Calculated properties

Crystal; Symmetry; Method; DOS(EF) [per eV per atom]
AuHg3Br; R-3m; r2SCAN+rVV10; 0.16
Sc3IrGa3Ge2; P-62m; r2SCAN; 0.24
Sc2AlB6; P6/mmm; r2SCAN; 0.23
Ca3PdIn3Ge2; P-62m; r2SCAN; 0.25
Rh2PdZn3; Cmmm; r2SCAN; 0.38
Zr4GeSb7; Pm; r2SCAN; 0.26
Sc3BiAsO; P21/m; r2SCAN; 0.42
Sr2Y2Sn2O; I4/mmm; r2SCAN; 0.062
Sc4NSe2S; P2/m; r2SCAN; 0.39
TiAgZn2; Fm-3m; r2SCAN; 0.39
Sr3Pt3Al2; Pnma; r2SCAN; 0.30
SrNiAs; P63/mmc; r2SCAN; 0.69